- LaMgPd (Pnma): r2SCAN mean Bader basin volume (La) 24.8 Å³, mean Bader basin volume (Mg) 8.9 Å³, mean Bader basin volume (Pd) 38.0 Å³